| compound | symmetry | method | unit cell volume [Å³] | number of formula units Z | volume per atom [Å³] |
|---|---|---|---|---|---|
| Cd2 Mg1 P2 | P-3m1, #164 | r2SCAN+rVV10 | 101.7 | 1 | 20.34 |